According to HSE06, CaBePF (P4/nmm, No. 129) has a volume of 14.6 Å^3/atom.

At the r²SCAN level, Hf2PdCu3 (P4mm, No. 99) shows a modulus of hydrostatic compression of 154 GPa.

At the r²SCAN level, ErMo2Al4 (I4/mmm, No. 139) shows a bulk modulus of 143 GPa.

According to r²SCAN, Ni2CuC2 (P-3m1, No. 164) has a formation energy from the elements of 0.27 eV/atom.

According to r²SCAN with HSE06 band edges, Ca-site Li in NaCaSiO3(OH) (P21, No. 4) (remark: further charges may be stable) has an ε(0/−1) − E_v of 1.95 eV and an E_c − ε(0/−1) of 4.35 eV.

At the r²SCAN level, NP-LaPtSn shows a perceptual lightness L* of 72, a CIELAB a* of -5, a CIE b* of -1 and a CIE 1976 a,b chroma of 5.

At the r²SCAN level, the (011) surface of MgZr3PdPt2In2 (Amm2) (ending in In over Pt) shows an electron work function of 4.52 eV.

According to r²SCAN+SOC, BeSnP2 (I-42d, No. 122) has a relaxation-time-normalized electrical conductivity of the undoped crystal at 600 K of 7.4e-05 ×10¹⁸ per Ω m s and a relaxation-time-normalized electrical conductivity of the undoped crystal at 900 K of 0.0068 ×10¹⁸ per Ω m s.

According to BEEF-vdW, SrMg2As2 (I4/mmm, No. 139) has a second-order elastic constant C44 of -2.81 GPa.

According to r²SCAN, Na5Dy4Si4O16F (I-4, No. 82) has a largest electro-optic tensor element r_ij of 0.31 pm/V, a (n³r)_max of 1.58 pm/V and a highest n³r normalized by the relative permittivity in the field direction of 0.13 pm/V.

At the r²SCAN+SOC level, conduction electrons in ordered ZnTe0.8Se0.2 (P3m1, No. 156) (remark: The undoped crystal's own electrons and holes change the coefficient by 10 μV/K or more up to 10¹⁸ per cm³ at 900 K, and the second set's often at heavier doping and lower temperature too. Those values hang on the gap, and on giving electrons and holes the same relaxation time. r2SCAN usually makes a gap too narrow. HSE06 gives these bands a gap of 1.22 eV) shows a thermopower at 900 K for a doping level of 1e+18 cm⁻³ of -395 μV/K, a thermopower at 900 K for a doping level of 1e+19 cm⁻³ of -212 μV/K and a thermopower at 900 K for a doping level of 1e+20 cm⁻³ of -64 μV/K.

At the MS2 level, TiIrSi (P-62m, No. 189) shows an electronic density of states near the Fermi level (within about 0.2 eV) of 0.600 states/eV per atom.